DFT results

Zn₄Pd₃Rh (Pmmm, no. 47) was studied in DFT (r2SCAN), where its B_0 equals 170 GPa. KAg3HfSe4 (P-43m) was studied in PET-OMat-S (machine-learned potential), where its B_0 equals 28 GPa.